Simulation summary

compound & symmetry & method & plasma frequency [eV] & rms band velocity at the Fermi level [×10⁵ m/s] & ρ·λ [×10⁻¹⁶ Ω m²] & min. plasma freq. [eV] & max. plasma freq. [eV] & ρλ product along the best axis [×10⁻¹⁶ Ω m²] \\
\hline
Ba-Pt-Ag compound Ba$_{4}$PtAg$_{2}$ & C2/m, no. 12 & r²SCAN & 2.30 & 3.74 & 37.8 & 1.93 & 2.59 & 30.3 \\
C$_{3}$MnS$_{6}$Ta$_{6}$ & C2/m & r²SCAN & 3.83 & 6.14 & 21.5 & 1.14 & 4.76 & 14.6 \\
calcium nickel boride (Ca$_{3}$Ni$_{7}$B$_{2}$) & R$\bar{3}$m, no. 166 & r²SCAN & 2.22 & 3.44 & 36.6 & 1.81 & 2.87 & 23.6 \\
copper manganese titanium selenide (Cu$_{2}$MnTi$_{3}$Se$_{8}$) & R$\bar{3}$m, no. 166 & r²SCAN & 1.68 & 2.88 & 52.8 & 1.60 & 1.84 & 46.2 \\
Zr-Co-Ni compound Zr$_{4}$Co$_{3}$Ni & Pmm2, no. 25 & r²SCAN & 3.17 & 2.88 & 15.5 & 2.66 & 3.75 & 11.6 \\
Y-Sc-In compound Y$_{6}$ScIn$_{2}$ & C2/m, no. 12 & r²SCAN & 1.75 & 2.53 & 45.1 & 1.15 & 2.38 & 28.3 \\
Cr2CAs & R-3m & r²SCAN & 2.87 & 3.69 & 22.4 & 1.88 & 3.26 & 17.4 \\
YZrCo6B4 & Pmmm & r²SCAN & 2.94 & 4.18 & 24.9 & 2.04 & 4.17 & 13.1 \\